Calculated properties

At the r2SCAN+U level, triclinic Li₅Ni₂(PO₄)₃ in P1̄ shows a net magnetic moment of 0.00 μB/formula unit.

At the DFT-r2SCAN level, Ba24Zr3TcO31Cl in P4mm shows a net magnetic moment of 0.00 μB/formula unit.

At the DFT-r2SCAN level, trigonal SnMn₂F₆ in P3̄1m (remark: other calculations of this phase find no net moment) shows a net magnetic moment of 10.00 μB/formula unit.

At the DFT-r2SCAN level, tetragonal KMn₄As₃ in P4/mmm (remark: other calculations of this phase find no net moment) shows a net magnetic moment of 17.42 μB/formula unit.

At the DFT-r2SCAN level, monoclinic CsVTeO₆ in C2 shows a net magnetic moment of 0.00 μB/formula unit.

According to DFT-r2SCAN, rhombohedral Pd₃PbBiS₂ in R3̄m has a net magnetic moment of 0.00 μB/formula unit.

According to optB88-vdW, L12 FePt3 in Pm-3m (remark: not the ground state) has a net magnetic moment of 4.17 μB/formula unit.

At the DFT-r2SCAN level, hexagonal La(OH)3 in P63/m shows a net magnetic moment of 0.00 μB/formula unit.

At the DFT-r2SCAN level, monoclinic Li₃Nd₂(BO₃)₃ in P2₁/c (remark: 4f moments left out) shows a net magnetic moment of 0.00 μB/formula unit.

According to DFT-r2SCAN, monoclinic BaZnPtTe₃ in P2₁/m has a net magnetic moment of 0.00 μB/formula unit.

According to BEEF-vdW, hexagonal LuGa₃ in P6₃/mmc has a net magnetic moment of 0.00 μB/formula unit.

According to r2SCANh, rhombohedral Zn₈Al₁₅MoO₃₂ in R3̄m (remark: the magnetic order is undecided) has a net magnetic moment of 3.00 μB/formula unit.